Simulation summary

1. Nb3Mo(PO4)6 in R3: r2SCAN+U shifted to the HSE06 gap RI at 589 nm (polarization ⊥ c) 1.92, refractive index n_c at 589 nm 1.81
2. barium strontium cobalt fluoride (BaSrCoF6) in P-31c: PBEsol+U ν of the strongest IR band 292 cm-1, I_IR of the strongest band 758 km/mol, sum of infrared (IR) band intensities 2030 km/mol, frequency of the highest polar LO mode 426 cm-1
3. Nb4Pt2In5 in P2/m: r2SCAN mean atomic volume 19.1 Å³/atom
4. Sn3TeSe8 in R-3m, F on Se's site, site 18h at 0.16 0.84 0.08, in the growth that favours it most: r2SCAN+rVV10 with HSE06 band edges defect formation energy at the valence band maximum (q = +1) 0.14 eV, defect formation energy at the valence band maximum (q = 0) 0.43 eV
5. Na4NpO4(OH)3·2H2O in P-1: r2SCAN density-of-states mass of conduction electrons 44 m₀, N_c at 300 K 7.4e+21 per cm³, energy difference between the first and second conduction bands 0.00 eV, m_h 27 m₀, effective hole mass for density of states calculations 22 m₀, effective DOS N_v (T = 300 K) 2.5e+21 per cm³
6. scandium nickel boride (Sc3Ni7B2) in P63/mmc: r2SCAN real permittivity ε′ at 633 nm -6.8, ε_2 at 633 nm 22
7. CrP4O12 in C2/c: r2SCAN+U hull distance 74 meV atom⁻¹, mass density 2.82 g cm⁻³
8. Ca2PdZn3Ge4 in P-4m2: r2SCAN heat of formation -0.44 eV atom⁻¹
9. copper chromium selenide (CuCrSe4) in P21/c: r2SCAN mean Bader charge on copper atoms 0.52 e, mean Bader charge on chromium atoms 1.20 e, mean Bader charge on selenium atoms -0.43 e
10. ordered Ba0.75Ca0.25Te in Cmmm, -2% biaxial strain parallel to (001): optB88-vdW strain-induced change in total energy 6.848 meV atom⁻¹, average in-plane stress (σ_xx + σ_yy)/2 (tensile > 0) -1.420 GPa
11. Fe5Rh3 in Cmmm: r2SCAN bare intraband plasma frequency ħω_p 4.83 eV, energy of the lowest-lying plasmon 8.65 eV, solar energy absorption of an opaque layer 40 %, visible light transmittance of a 10 nm film 18 %, hyperbolic spectral bandwidth Δ(ħω) 0.00 eV, mean imaginary part of the interband dielectric function from 800 to 2500 nm 40
12. α-Bi2O2(SeO3), S_{O} center, 8d: 0.42, 0.15, 0.17: DD-RSH-CAM E(0/2-) - E_VBM 3.62 eV, E_CBM - E(0/2-) 1.26 eV
13. PbSn2ZnS4 in Pmm2: r2SCAN heat of formation -0.48 eV atom⁻¹
14. lead titanium oxide (Pb9TiO11) in P4, negative charge carriers (e⁻): r2SCAN+SOC Seebeck coefficient at 900 K and a carrier concentration of 1e+18 cm⁻³ -598 uV/K, Seebeck coefficient at 900 K and a carrier concentration of 1e+19 cm⁻³ -402 uV/K, Seebeck coefficient at 900 K and a carrier concentration of 1e+20 cm⁻³ -217 uV/K, Seebeck coefficient at 900 K and a carrier concentration of 1e+21 cm⁻³ -84 uV/K
15. silver calcium lead chloride (Ag2CaPbCl6) in R3: vdW-DF3-opt2 mean atomic volume 26.3 Å³/atom
16. P6/mmm MgB2(10-10) on I4/mcm Mo5Si3(110): r2SCAN+rVV10 W_sep 4.76 J/m², shortest film–substrate distance 2.05 Å, contact potential difference 0.24 eV